DFT results

| Compound | Symmetry | Theory | Result |
|---|---|---|---|
| Sc2SnC MAX phase | - | DFT (r2SCAN) | unscreened plasma energy of the conduction electrons 4.69 eV; minimum unscreened plasma energy over polarizations 1.62 eV; energy of the lowest plasmon mode 13.92 eV; interband absorption edge 0.57 eV; −Re(ε)/Im(ε) at a wavelength of 633 nm 0.19; solar-weighted absorptance of an optically thick sample 47 % |
| Nb3Fe8Ga | P3m1, trigonal | DFT (r2SCAN) | V/N 13 Å3/atom |
| ZnSc6S4 | Cmcm, orthorhombic | DFT (r2SCAN) | bulk modulus B 94 GPa |
| Sc6IrGa5 | Cmmm | DFT (r2SCAN) | interband imaginary permittivity ε″ at 3 eV 15; interband imaginary permittivity ε″ at 5 eV 8.8 |